1. TiP-type HfAs [P63/mmc]: r2SCAN meta-GGA net magnetic moment 0.00 μB/formula unit
2. Ni2PdPt [P4/mmm, tetragonal]: optB88-vdW net magnetic moment 2.08 μB/formula unit
3. FeGeNi4O8 [F-43m, cubic]: DFT (PBE) (remark: not the ground state; doubtful) net magnetic moment 12.00 μB/formula unit
4. BaO7Te2 [Imma, orthorhombic]: r2SCAN meta-GGA net magnetic moment 0.00 μB/formula unit
5. C4H8N2S2 [C2/c, monoclinic]: r2SCAN+D4 net magnetic moment 0.00 μB/formula unit
6. AsGa2H3P2SeZn [Cmc21, orthorhombic]: HSE06 hybrid DFT net magnetic moment 0.00 μB/formula unit
7. CdClF [P4/nmm, tetragonal]: HSE06 hybrid DFT net magnetic moment 0.00 μB/formula unit
8. FNTi [Pmmn, orthorhombic]: r2SCAN+rVV10 net magnetic moment 0.00 μB/formula unit
9. apatite-type ClEu5O12P3: r2SCAN meta-GGA net magnetic moment 35.00 μB/formula unit
10. Ir7Ni [Fm-3m]: OFR2 net magnetic moment 2.19 μB/formula unit
11. CSeTi3 [Cmcm, orthorhombic]: DFT (PBEsol) net magnetic moment 0.00 μB/formula unit
12. HZr2 [Pn-3m, cubic]: r2SCAN meta-GGA net magnetic moment 0.00 μB/formula unit